With r2SCAN+rVV10, we obtain for Br2Mn in P2/m a conventional cell volume (18 atoms) of 464.8 Å³.

With r2SCAN+rVV10, we obtain for Co3Pt4Cu in P4/mmm a conventional cell volume (8 atoms) of 105.7 Å³ and a volume per atom of 13.22 Å³.

Calculations on BiNb6Te in P4mm with r2SCAN meta-GGA yield a conventional cell volume (8 atoms) of 170.7 Å³ and a volume per atom of 21.34 Å³.

With r2SCAN+D3(BJ)-ATM, we obtain for LuNO2Ti in I212121 a conventional cell volume of 223.3 Å³ and a number of formula units Z of 4.

Calculations on Al4LiPt2 in R-3m with r2SCAN meta-GGA yield a conventional cell volume (hexagonal axes, Z = 3) of 320.5 Å³ and a volume per atom of 15.26 Å³.

With DFT (PBEsol), we obtain for Al10AuCuNi4 in C2 a conventional cell volume of 434.2 Å³, a number of formula units Z of 2 and a volume per atom of 13.57 Å³.

Calculations on lithium niobite (LiNbO2) with PET-OMat-S+D3(BJ) (machine-learned potential) yield a conventional cell volume (8 atoms) of 76.09 Å³.

With r2SCAN meta-GGA, we obtain for Ge2Li4Th in P42/mnm a conventional cell volume (Z = 2) of 259.6 Å³.

With DFT (PBEsol), we obtain for EuO6SrTi2 in Fm-3m a conventional cell volume (40 atoms) of 469.8 Å³.

Calculations on As2Ga3P in Pm with r2SCAN+D4 yield a conventional cell volume (Z = 2) of 259.3 Å³.

Calculations on NbTaSi2 in P4/mmm with DFT-LDA yield a conventional cell volume of 64.93 Å³ and a number of formula units Z of 1.

With r2SCAN+rVV10, we obtain for Cl6KLiRu in P-31c a conventional cell volume (Z = 2) of 464.2 Å³ and a volume per atom of 25.79 Å³.

With PW91, we obtain for CrS2Tl in R3m a conventional cell volume (hexagonal axes) of 267.3 Å³, a number of atoms in the cell of 12 and a volume per atom of 22.27 Å³.

With r2SCAN meta-GGA, we obtain for Al3V12W in Pmmm a conventional cell volume (Z = 1) of 220.3 Å³.

With DFT (PBE), we obtain for Ag3Cu3Sn2 in Pm a conventional cell volume of 136.9 Å³ and a number of atoms in the cell of 8.

With r2SCAN meta-GGA, we obtain for CaZn10Al2 in Fmmm a conventional cell volume of 818.5 Å³ and a number of formula units Z of 4.